Computed values

formula  symmetry  theory  result
NiAu4Zn5  P4/mmm, #123  r²SCAN  average partial charge on nickel by Bader partitioning -0.20 e; average partial charge on gold by Bader partitioning -0.62 e; average partial charge on zinc by Bader partitioning 0.53 e
ZrTi2V  P4/mmm, #123  r²SCAN  average partial charge on zirconium by Bader partitioning 0.04 e; average partial charge on titanium by Bader partitioning 0.40 e; average partial charge on vanadium by Bader partitioning -0.83 e
Na2CuAlP2  Ibam  r²SCAN  average partial charge on sodium by Bader partitioning 0.83 e; average partial charge on copper by Bader partitioning 0.16 e; average partial charge on aluminum by Bader partitioning 2.17 e; average partial charge on phosphorus by Bader partitioning -1.99 e
MoPdPt  Pmmn, #59  r²SCAN  average partial charge on molybdenum by Bader partitioning 0.99 e; average partial charge on palladium by Bader partitioning -0.39 e; average partial charge on platinum by Bader partitioning -0.60 e
Pd5Au7  C2/m, #12  r²SCAN  average partial charge on palladium by Bader partitioning 0.06 e; average partial charge on gold by Bader partitioning -0.04 e
NbFe5Al4  P4/mmm  r²SCAN  average partial charge on niobium by Bader partitioning 0.87 e; average partial charge on iron by Bader partitioning -1.34 e; average partial charge on aluminum by Bader partitioning 1.45 e
NaY2OsO6  P21/c, #14  r²SCAN  average partial charge on sodium by Bader partitioning 0.86 e; average partial charge on yttrium by Bader partitioning 2.25 e; average partial charge on osmium by Bader partitioning 2.30 e; average partial charge on oxygen by Bader partitioning -1.28 e
Zr5Bi4  I4/m, #87  r2SCAN+rVV10  average partial charge on zirconium by Bader partitioning 1.00 e; average partial charge on bismuth by Bader partitioning -1.26 e
CrPd9Ga2  P4/mmm, #123  r²SCAN  average partial charge on chromium by Bader partitioning 1.05 e; average partial charge on palladium by Bader partitioning -0.27 e; average partial charge on gallium by Bader partitioning 0.68 e
IrSiSe  P21/c  r²SCAN  average partial charge on iridium by Bader partitioning -1.13 e; average partial charge on silicon by Bader partitioning 1.64 e; average partial charge on selenium by Bader partitioning -0.51 e
LaAuGa  P-6m2, #187  r²SCAN  average partial charge on lanthanum by Bader partitioning 1.57 e; average partial charge on gold by Bader partitioning -1.27 e; average partial charge on gallium by Bader partitioning -0.30 e
CsNpI4  C2/c, #15  r2SCAN+U  average partial charge on cesium by Bader partitioning 0.85 e; average partial charge on neptunium by Bader partitioning 1.86 e; average partial charge on iodine by Bader partitioning -0.68 e